Computed values

HSE06 gives a vacancy of Ga next to interstitial H in InGaZnO4 (P2/m) (an ordered alloy) (remark: shallow levels aren't counted) a lowest stable charge state q_min of -2 e.
HSE06 predicts that Hf on Ge's site next to P on Ge's site in alpha-quartz GeO2 (P3121) (remark: the host may rearrange around Hf_Ge–P_Ge(-1); shallow levels aren't counted) has a lowest stable charge state q_min of -1 e.
HSE06 gives the calcium-aluminum pair (Ca(Y)–Al(Y)) in C-type Y2O3 (remark: shallow levels aren't counted) a lowest stable charge state q_min of -1 e.
HSE06 predicts that S on O's site next to interstitial H in α-quartz SiO2 (P3221) (remark: shallow levels aren't counted) has a lowest stable charge state q_min of -1 e.
HSE06 predicts that the silicon-carbon pair (Si(Hf)–C(O)) in monoclinic HfO2 (remark: shallow levels aren't counted) has a lowest stable charge state q_min of -2 e.
HSE06 gives the vacancy-arsenic pair (V(Ga)–As(Ga)) in cubic GaAs (remark: As_Ga–v_Ga can rearrange into a lower defect; shallow levels aren't counted) a lowest stable charge state q_min of -2 e.
HSE06 predicts that the germanium-carbon pair (Ge(Si)–C(Si)) in beta-Si3N4 (remark: the host may rearrange around C_Si–Ge_Si(-4); some electrons of C_Si–Ge_Si(-4) may be the host's own; C_Si–Ge_Si(-4) may not be converged; shallow levels aren't counted) has a lowest stable charge state q_min of -4 e.
HSE06 gives S on P's site next to a vacancy of P in zinc-blende GaP (F-43m) (remark: S_P–v_P(-2) can rearrange into a lower defect; S_P–v_P can rearrange into a lower defect; shallow levels aren't counted) a lowest stable charge state q_min of -2 e.
HSE06 predicts that the nitrogen-chlorine pair (N(C)–Cl(C)) in 4H-SiC (#186) (remark: shallow levels aren't counted) has a lowest stable charge state q_min of -1 e.
HSE06 predicts that the titanium-phosphorus pair (Ti(Hf)–P(Si)) in hafnon (HfSiO4) (remark: P_Si–Ti_Hf(-5) may not be converged; shallow levels aren't counted) has a lowest stable charge state q_min of -5 e.
HSE06 gives the sulfur-oxygen pair (S(C)–O(C)) in C (#227) (remark: O_C–S_C(-2) has rearranged away from the named sites; shallow levels aren't counted) a lowest stable charge state q_min of -2 e.